Computed values

Ca2PdAl7 (P-4m2) by r²SCAN => first-neighbor distance r(Al–Al) 2.58 Å, shortest Pd–Al bond length 2.58 Å, shortest Ca–Al bond length 3.23 Å
FrCa2Ta3O10 (P4/mmm) by HSE06 => calculated minimum direct band gap 4.11 eV, calculated E_g^SOC 3.62 eV, calculated smallest direct gap including spin–orbit coupling (SOC) 4.03 eV
TaNiRhCu (I-4m2) by r²SCAN => density of states at the Fermi energy 0.44 per eV per atom
BaCaMg2Si2 (P-3m1) by r²SCAN => mean onsite force constant of the barium atoms 51 N/m, mean onsite force constant of the calcium atoms 78 N/m, mean onsite force constant of the magnesium atoms 76 N/m, mean onsite force constant of the silicon atoms 76 N/m
Bi2ZrO5 (Pnma), interstitial oxygen (O(i)) by r²SCAN, against HSE06's band edges => acceptor ionisation energy (E_A − E_V) 0.82 eV, min(E_T − E_V, E_C − E_T) for the deepest defect level 0.82 eV
hexagonal cadmium selenide, under uniaxial strain of +2.4% in the [1-100] direction by PBEsol => hole conductivity effective mass (directional harmonic mean) 0.159 m_e, strain energy per atom 2.176 meV per atom, longitudinal stress in uniaxial tension (+) or compression (−) 1.058 GPa; vs measured: unstrained CdSe (P63mc): hole mass = 0.6 m_e (density-of-states)
Rh2O3 (Pbca) by r²SCAN => phonon thermal conductivity κ_ph in the direction where it is highest, from the Boltzmann equation with r2SCAN at 300 K 49.86 W/(m·K)
Sc3Pd7Au2 (P4/mmm), spin-orbit: if heavy by the bands' velocities (r²SCAN, with PBEsol's spin-orbit correction) => Drude plasma frequency calculated with r2SCAN 3.53 eV
ordered Sn0.75Ge0.25Te (R3m) by r²SCAN+rVV10 => pressure coefficient of the highest-frequency mode -6.1 cm-1/GPa, −d ln ω_max/d ln V -1.60, minimum mode Grüneisen parameter for frequencies at or above 50 cm-1 -1.6, volumetric elastic modulus 36 GPa
KPuO2 (P63/mmc) by r²SCAN => volume 17.4 A^3/atom
C4H6N2S2Sn (Pmmn), at 4 GPa by r²SCAN+rVV10+SOC => effective mass of electrons 0.83 m_e
BiIr2O7 (Pbcn) by r²SCAN+rVV10 => D_calc 9.67 g/cm³, decomposition energy (negative if stable) 157 meV per atom, cohesive energy 4.58 eV/atom, D(E_F) 0.53 per eV per atom
Ca2NiN2 (I4/mmm), +1.2% [001]/[110] shear strain by mBJ => magnetic moment per atom 0.00 μB/atom
Zr4GaPN2 (P-6m2), (11-20) surface, 8.3 Å slab by LDA => WF 3.46 eV
PdTeO4 (P21/c) by r²SCAN => C44 108 GPa, C55 85.4 GPa, C66 111 GPa, C15 26.6 GPa, C25 -21.7 GPa, C35 37.4 GPa
tolovkite (IrSbS) by HSE06 => calculated direct band gap 2.422 eV